DFT results

tetragonal SrPd3P (P4mm) by r²SCAN -> interband ε2 (3 eV) 9.6, interband ε2 (5 eV) 3.7
tetragonal BaCu6Ge2 (P4/mmm) by r²SCAN -> interband ε2 (3 eV) 6.0, interband ε2 (5 eV) 6.4
tetragonal MgGa2Sn2 (P4/mbm) by r²SCAN -> interband ε2 (3 eV) 8.5, interband ε2 (5 eV) 1.8
tetragonal MgCo2Ga (P4/mmm) by r²SCAN -> interband ε2 (3 eV) 11, interband ε2 (5 eV) 13
Pd2Pt3Ga2 (C2/m) by r²SCAN -> interband ε2 (3 eV) 10, interband ε2 (5 eV) 6.6
monoclinic TlTi5Se8 (C2/m) by r²SCAN -> interband ε2 (3 eV) 7.6, interband ε2 (5 eV) 9.1
monoclinic ordered Mg0.5Zn1.5Rh (P2_1/m) by r²SCAN -> interband ε2 (3 eV) 9.0, interband ε2 (5 eV) 8.2
tetragonal ScZrTiAl (P4/nmm) by r²SCAN -> interband ε2 (3 eV) 13, interband ε2 (5 eV) 6.2
tetragonal TiPd (P4/mmm) by r²SCAN -> interband ε2 (3 eV) 12, interband ε2 (5 eV) 11
cubic CeRh3 (Pm-3m) by r²SCAN -> interband ε2 (3 eV) 23, interband ε2 (5 eV) 20
tetragonal Zr10WSb5 (I422) by r²SCAN -> interband ε2 (0.5 eV) 62, interband ε2 (0.75 eV) 52, interband ε2 (1 eV) 39, interband ε2 (1.25 eV) 29, interband ε2 (1.5 eV) 23, interband ε2 (2 eV) 19
Zr2GaC (R-3m) by r²SCAN -> interband ε2 (3 eV) 13, interband ε2 (5 eV) 11
TaV2AuN (P4/mmm) by r²SCAN -> interband ε2 (0.5 eV) 23, interband ε2 (0.75 eV) 24, interband ε2 (1 eV) 24, interband ε2 (1.25 eV) 24, interband ε2 (1.5 eV) 26, interband ε2 (2 eV) 23
Sc2Ru3Ir (P63/mmc) by r²SCAN -> interband ε2 (0.5 eV) 51, interband ε2 (0.75 eV) 42, interband ε2 (1 eV) 51, interband ε2 (1.25 eV) 48, interband ε2 (1.5 eV) 48, interband ε2 (2 eV) 37
BaYPd2As2 (P-3m1) by r²SCAN -> interband ε2 (3 eV) 5.5, interband ε2 (5 eV) 6.8
orthorhombic LaMgGa (Pnma) by r²SCAN -> interband ε2 (0.5 eV) 61, interband ε2 (0.75 eV) 52, interband ε2 (1 eV) 39, interband ε2 (1.25 eV) 34, interband ε2 (1.5 eV) 26, interband ε2 (2 eV) 22